Simulation summary

Ti4Pd3Au in Pm, No. 6 was studied in r2SCAN+D3(BJ)-ATM, where its volume equals 15.7 Å³/atom. Within r²SCAN, LaAg4Al8 in I4/mmm, No. 139 is found to have an elastic stiffness C11 of 165 GPa, an elastic stiffness C12 of 60.7 GPa, an elastic stiffness C13 of 59.7 GPa, an elastic stiffness C33 of 155 GPa, an elastic stiffness C44 of 45.1 GPa and an elastic stiffness C66 of 53.0 GPa. Within r2SCAN + SOC, holes in AlVO4 (aluminum orthovanadate) in Cmcm, No. 63 is found to have a Seebeck coefficient at room temperature and a carrier concentration of 1e+18 cm⁻³ of 593 uV/K, a Seebeck coefficient at room temperature and a carrier concentration of 1e+19 cm⁻³ of 396 uV/K, a Seebeck coefficient at room temperature and a carrier concentration of 1e+20 cm⁻³ of 208 uV/K and a Seebeck coefficient at room temperature and a carrier concentration of 1e+21 cm⁻³ of 84 uV/K. K2TcBr2Cl4 in C2/m, No. 12 was studied in r2SCAN+rVV10, where its mass density equals 3.24 g/cm³. ordered K0.5Na0.5InBr4 in I-4m2, No. 119 was studied in r2SCAN+rVV10, where its energy spacing of the two uppermost valence bands equals 0.00 eV. Within r²SCAN, Ba3Zn8 in Immm is found to have a shear modulus G of 7.7 GPa, a Young's modulus (Y) of 21.7 GPa, a Poisson's ratio of 0.40, a mass density of 5.57 g/cm³, a K of 37.2 GPa and a universal anisotropy index (5G_V/G_R + K_V/K_R − 6) of 5.0. Sm2SCl4 in C2/c, No. 15 was studied in r²SCAN, where its specific isochoric heat capacity c_v at T = 298 K equals 0.347 J/g·K. Pd2InAl in P4/mmm was studied in optB88-vdW, where its volume equals 16.6 Å³/atom. Within r2SCAN with HSE06 band edges, indium arsenide (100) covered by erbium (remark: this method failed a lab check: a barrier's change between two contacts on one III–V crystal; this method failed a lab check: a barrier's change between two nitrides or other such compounds on Si or Ge; 4f levels left out) is found to have a Φ_Bn of -0.73 eV and a Φ_Bp of 0.98 eV. Within r²SCAN, YCu3Zn2 in Cmmm, No. 65 is found to have a shear modulus G of 48.3 GPa, a Young's modulus (Y) of 126 GPa, a Poisson's ratio of 0.31, a mass density of 7.44 g/cm³, a K of 110 GPa and a universal anisotropy index (5G_V/G_R + K_V/K_R − 6) of 0.06. Within r2SCAN shifted to the HSE06 gap, Ba2IrO5 in Pnma is found to have a zero-frequency electronic refractive index of 2.45, an electronic contribution to the dielectric constant of 6.03, a n(589 nm) of 2.97, a zero-frequency electronic birefringence Δn(0) of 0.051, a birefringence Δn at 589 nm of 0.189 and a photon energy at which the direct absorption coefficient reaches 1 μm⁻¹ of 2.20 eV. Within r²SCAN, Pt2GaSn in P21/m, No. 11 (remark: metallic, and in good metals electrons carry most of the heat) is found to have a B/G ratio of 2.60, a longitudinal elastic wave velocity (v_l) of 4.04 km/s, a v_t of 2.04 km/s, an average sound velocity of 2.28 km/s, a T_D of 259 K and an amorphous limit of the lattice thermal conductivity of 0.65 W/(m K). C4H14Na2O9S4 in Pc, No. 7 was studied in r2SCAN+rVV10, where its elastic stiffness C46 equals -0.9 GPa. Sc6FeAs2 in P-62m was studied in r2SCAN+rVV10, where its mass density equals 4.44 g/cm³, its formation energy with respect to competing phases equals 24 meV atom⁻¹, its cohesive energy equals 4.79 eV/atom and its DOS at E_F equals 0.77 per eV per atom. Within r²SCAN, DyRh2Ge2 in I4/mmm, No. 139 is found to have an interband part of Im ε(ω) at a photon energy of 3 eV of 9.6 and an interband part of Im ε(ω) at a photon energy of 5 eV of 8.2. Electron transport in barytocalcite Ba0.5Ca0.5CO3 was studied in r2SCAN + SOC, where its (S²σ/τ)_max at room temperature equals 9.6 ×10¹⁰ W/(m K² s), its (S²σ/τ)_max at T = 600 K equals 20 ×10¹⁰ W/(m K² s) and its (S²σ/τ)_max at T = 900 K equals 26 ×10¹⁰ W/(m K² s). Within r2SCAN+U+rVV10, ordered Cs0.5Rb0.5CoBr4 in P-1, No. 2 is found to have a volume of 35.2 Å³/atom. α-Si3N4 in P31c was studied in r²SCAN, where its epitaxial strain on GaN(0001) at the optimal symmetry-conserving lattice match equals 17.9 %, its minimum matching area on GaN(0001) within 2% lattice mismatch equals 211 Å², its misfit strain for the best simple symmetry-preserving match to GaN(0001) equals 17.9 % and its epitaxial strain on GaN(0001) (best simple match) equals 17.9 %. Rb3SbH2 in P-1, No. 2 was studied in r2SCAN+rVV10, where its energy above the convex hull equals 26 meV atom⁻¹, its cohesive energy equals 2.01 eV/atom, its mass density equals 3.29 g/cm³ and its DFT+SOC formation energy equals -0.350 eV/atom. Within r2SCAN+rVV10, C20H20AsF6O4S8 in P-1 is found to have a distance between the nearest carbon and hydrogen atoms of 1.08 Å, a distance between the nearest carbon and oxygen atoms of 1.34 Å, a closest C–C contact distance of 1.35 Å, a distance between the nearest carbon and sulfur atoms of 1.73 Å and a distance between the nearest arsenic and fluorine atoms of 1.74 Å. Mg2ZrCu in P4/mmm was studied in RPA@r2SCAN, where its formation energy per atom equals 0.00 eV/atom. Mg8Pt2Si in Immm, No. 71 was studied in r²SCAN, where its density of electronic states at ε_F equals 0.35 per eV per atom. MgGePAs in I212121 was studied in PET-MAD-S 1.6 (machine-learned potential), where its volume equals 23.4 Å³/atom. The (0001) surface of WMo2Se2S4 in P3m1, No. 156 (terminated by Se over Mo, Se, S and Mo, from the bulk band edges) was studied in r2SCAN+rVV10, where its E_vac − E_CBM equals 4.51 eV. Within HSE06 + SOC, electrons in CaAgAlF6 in P-31c is found to have a Seebeck coefficient at 900 K and a carrier concentration of 1e+18 cm⁻³ of -572 uV/K, a Seebeck coefficient at 900 K and a carrier concentration of 1e+19 cm⁻³ of -375 uV/K and a Seebeck coefficient at 900 K and a carrier concentration of 1e+20 cm⁻³ of -190 uV/K. Within r2SCAN + SOC, K3SbS3 (potassium thioantimonite) in P213, No. 198 is found to have a spin-splitting energy ΔE (VB) of 20 meV, an α (VB spin splitting) of 0.19 eV Å and a conduction-band spin splitting Δ_c of 20 meV. Within r2SCAN+rVV10, Ti5Si4(101)/silver iodide (110) (remark: this method failed a lab check: work of separation) is found to have an ideal work of separation of 1.61 J m⁻². Within r2SCAN+rVV10+SOC, SrCuZn2Sn in Imm2 is found to have a volume of 20.6 Å³/atom. Within HSE06, Li2AgAsS4 in I-4 is found to have a calculated smallest direct gap of 2.67 eV. Ca2CrTaO6 in P21/m was studied in r2SCAN+U, where its magnitude of the Cr spin magnetic moment with spin-orbit coupling equals 2.40 μB. Within r²SCAN, ZnScGaO4 in R3m, No. 160 is found to have a main component V_zz of the EFG tensor at Zn of -0.27 ×10²¹ V/m², an electric field gradient asymmetry η at the zinc nucleus of 0.00, a magnitude of C_Q(Zn) of 0.808 MHz, a highest ν_NQR(Zn) of 0.242 MHz, a main component V_zz of the EFG tensor at Sc of 4.36 ×10²¹ V/m² and an electric field gradient asymmetry η at the scandium nucleus of 0.00. Mg2ZnO3 in Cmc21, No. 36 was studied in r²SCAN, where its spontaneous polarization P_s equals 79.1 μC cm⁻², its switching energy barrier ΔE (upper limit) equals 29.7 meV atom⁻¹, its polar double-well depth (upper bound) equals -9.5 meV atom⁻¹, its intrinsic coercive field E_c (upper bound) equals 15.1 MV/cm and its energy of the nonpolar reference structure relative to the polar phase equals -9.5 meV atom⁻¹.